DFT results

At the r2SCAN level, Sc2RuC2 (P4/mbm) shows an energy above the convex hull of 72 meV/atom, an energy of cohesion of 6.43 eV atom⁻¹, a Fermi-level density of states of 0.22 per eV per atom, a band-structure Sommerfeld coefficient γ_band of 2.55 mJ/(mol K²) and a ρ of 6.26 g cm⁻³.
At the r2SCAN level, FeCo3 (Pmma) shows an energy above the convex hull of 30 meV/atom, an energy of cohesion of 4.79 eV atom⁻¹, a Fermi-level density of states of 0.77 per eV per atom, a band-structure Sommerfeld coefficient γ_band of 7.24 mJ/(mol K²) and a ρ of 8.64 g cm⁻³.
At the r2SCAN level, CaCoSi2 (R-3m) shows an energy above the convex hull of 54 meV/atom, an energy of cohesion of 4.53 eV atom⁻¹, a Fermi-level density of states of 0.48 per eV per atom, a band-structure Sommerfeld coefficient γ_band of 4.56 mJ/(mol K²) and a ρ of 3.76 g cm⁻³.
According to r2SCAN, Nb3Fe8Rh (P3m1) has an energy above the convex hull of 62 meV/atom, an energy of cohesion of 5.21 eV atom⁻¹, a Fermi-level density of states of 1.04 per eV per atom, a band-structure Sommerfeld coefficient γ_band of 29.4 mJ/(mol K²) and a ρ of 8.59 g cm⁻³.
At the r2SCAN level, SrW2Si2C (P4/mmm) shows an energy above the convex hull of 91 meV/atom, an energy of cohesion of 6.01 eV atom⁻¹, a Fermi-level density of states of 0.44 per eV per atom, a band-structure Sommerfeld coefficient γ_band of 6.30 mJ/(mol K²), a ρ of 8.77 g cm⁻³ and a formation energy with SOC of -0.219 eV atom⁻¹.
According to r2SCAN, Sr3YTi2O9 (P-3m1) has an energy above the convex hull of 104 meV/atom, an energy of cohesion of 6.22 eV atom⁻¹, a Fermi-level density of states of 0.30 per eV per atom, a band-structure Sommerfeld coefficient γ_band of 10.5 mJ/(mol K²) and a ρ of 4.86 g cm⁻³.
At the r2SCAN level, La2YPt2AgIn3 (Amm2) shows an energy above the convex hull of 16 meV/atom, an energy of cohesion of 4.63 eV atom⁻¹, a Fermi-level density of states of 0.47 per eV per atom, a band-structure Sommerfeld coefficient γ_band of 9.99 mJ/(mol K²), a ρ of 9.39 g cm⁻³ and a formation energy with SOC of -0.907 eV atom⁻¹.
According to r2SCAN, Nb4V2Si3C3 (C2/c) has an energy above the convex hull of 68 meV/atom, an energy of cohesion of 6.59 eV atom⁻¹, a Fermi-level density of states of 0.45 per eV per atom, a band-structure Sommerfeld coefficient γ_band of 12.8 mJ/(mol K²) and a ρ of 6.34 g cm⁻³.
At the r2SCAN level, Ba8In (I4/mmm) shows an energy above the convex hull of 48 meV/atom, an energy of cohesion of 2.18 eV atom⁻¹, a Fermi-level density of states of 0.86 per eV per atom, a band-structure Sommerfeld coefficient γ_band of 18.18 mJ/(mol K²) and a ρ of 3.79 g cm⁻³.
According to r2SCAN, LaOs2 (P63/mmc) has an energy above the convex hull of 55 meV/atom, an energy of cohesion of 6.78 eV atom⁻¹, a Fermi-level density of states of 0.95 per eV per atom, a band-structure Sommerfeld coefficient γ_band of 6.72 mJ/(mol K²), a ρ of 15 g cm⁻³ and a formation energy with SOC of -0.082 eV atom⁻¹.
At the r2SCAN level, Ba12SrAu7 (R-3) shows an energy above the convex hull of 15 meV/atom, an energy of cohesion of 3.08 eV atom⁻¹, a Fermi-level density of states of 0.75 per eV per atom, a band-structure Sommerfeld coefficient γ_band of 35.6 mJ/(mol K²), a ρ of 5.43 g cm⁻³ and a formation energy with SOC of -0.570 eV atom⁻¹.
At the r2SCAN level, Sc6RhAg5 (Cmmm) shows an energy above the convex hull of 12 meV/atom, an energy of cohesion of 4.05 eV atom⁻¹, a Fermi-level density of states of 0.68 per eV per atom, a band-structure Sommerfeld coefficient γ_band of 19.2 mJ/(mol K²) and a ρ of 6.53 g cm⁻³.